Calculated properties

With r²SCAN, we obtain for triclinic V2S3 (space group P-1) a volume of 17.2 Å³/atom.
With GGA-PBEsol, we obtain for monoclinic MgBeZn4S6 (space group Cm) (+2% [100] uniaxial strain, lateral dimensions fixed) a hole mass (harmonic mean over directions) of 0.564 m_e, an energy relative to the unstrained cell of 2.535 meV/atom and a uniaxial stress, positive in tension of 2.343 GPa.
Calculations on Yb4(AsO2)2(AsO3)(AsO4) (space group P1) with r²SCAN yield a nearest neighbours (As–O) of 1.69 Å and a nearest neighbours (Yb–O) of 2.21 Å.
Calculations on Cl_S in tetragonal PtS (space group P42/m) (in the growth limit that most favours this defect) with r2SCAN with HSE06 band edges yield a formation energy with Fermi level at valence band top (charge +1) of 0.66 eV and a formation energy with Fermi level at valence band top (charge 0) of 1.87 eV.
With r2SCAN+U+rVV10, we obtain for monoclinic K2MnBr4Cl2 (space group C2/m) a density of 3.50 g/cm³ and an energy above competing phases of 60 meV/atom.
Calculations on tetragonal Ba2Pt4Ga3Si (space group P-4m2) with r²SCAN yield a states at Fermi level with spin-orbit coupling of 0.56 per eV per atom.
Calculations on valence-band holes in cubic Mg2Sn with r2SCAN+SOC (remark: The undoped crystal's own electrons and holes change the coefficient by 10 μV/K or more up to 10¹⁹ per cm³ at 300 K, up to 10²⁰ at 600 K and up to 10²⁰ at 900 K, and the second set's often at heavier doping and lower temperature too. Those values, of which some even have their sign reversed, hang on the gap, and on giving electrons and holes the same relaxation time. r2SCAN usually makes a gap too narrow. HSE06 gives these bands a gap of 0.03 eV) yield a Seebeck coefficient at 300 K (doping 1e+18 per cm³) of -20 μV/K, a Seebeck coefficient at 300 K (doping 1e+19 per cm³) of 129 μV/K, a Seebeck coefficient at 300 K (doping 1e+20 per cm³) of 89 μV/K and a Seebeck coefficient at 300 K (doping 1e+21 per cm³) of 31 μV/K.
Calculations on orthorhombic Y6RuAg5 (space group Cmmm) with r²SCAN yield an interband ε2 (3 eV) of 6.4 and an interband ε2 (5 eV) of 6.7.
Calculations on monoclinic PdSe2O5 (space group C2/c) with r2SCAN+rVV10 yield a rms displacement at 298 K (O, a) of 0.111 Å, a rms displacement at 298 K (O, b) of 0.116 Å and a rms displacement at 298 K (O, c) of 0.136 Å.
Calculations on VOBr (space group Pmmn) with r2SCAN+rVV10 yield a largest atomic moment of 1.49 μB, a magnetisation of 0.00 T and a lead of parallel spins over the best other order of -14 meV per magnetic atom.
Calculations on the interface of Na0.5Ag0.5TaO3 with K0.5Ag0.5Ta0.25Nb0.75O3, strained to SrTiO3 (001) with a dielectric-dependent hybrid+SOC (remark: this method failed a lab check: barrier for electrons) yield an electron barrier from the first layer into the second of -0.811 eV.
With HSE, we obtain for the Ge_Zr–V_Zr complex in baddeleyite (ZrO2) (remark: the host may rearrange around Ge_Zr–v_Zr(-2)) a net spin moment (charge -2) of 0 μB.